First-principles data

Calculations on MnCs4As2Cl12 (R-3m, rhombohedral) with r2SCAN+U+rVV10 shifted to the HSE06 gap yield a refractive index in the long-wavelength limit of 1.93, an optical permittivity ε_opt of 3.72, a real refractive index (589 nm) of 2.00, a Δn(λ → ∞) of 0.004, a birefringence at a wavelength of 589 nm of 0.003 and an Abbe no. of 17.

Calculations on SrHf4As6O24 (R-3, rhombohedral) with r2SCAN shifted to the HSE06 gap yield a refractive index in the long-wavelength limit of 1.70, an optical permittivity ε_opt of 2.88, a real refractive index (589 nm) of 1.72, a Δn(λ → ∞) of 0.011, a birefringence at a wavelength of 589 nm of 0.011 and an Abbe no. of 51.

With r2SCAN shifted to the HSE06 gap, we obtain for Pu2Sr3BaN6 (C2/m, monoclinic) a refractive index in the long-wavelength limit of 2.69, an optical permittivity ε_opt of 7.22, a real refractive index (589 nm) of 2.83, a Δn(λ → ∞) of 0.549, a birefringence at a wavelength of 589 nm of 0.873 and a threshold energy for direct absorption of 1 per micrometer of 1.55 eV.

With r2SCAN shifted to the HSE06 gap, we obtain for BiGdSr4O8 (P2/m, monoclinic) a refractive index in the long-wavelength limit of 2.12, an optical permittivity ε_opt of 4.48, a real refractive index (589 nm) of 1.97, a Δn(λ → ∞) of 0.186, a birefringence at a wavelength of 589 nm of 0.350 and a threshold energy for direct absorption of 1 per micrometer of 1.38 eV.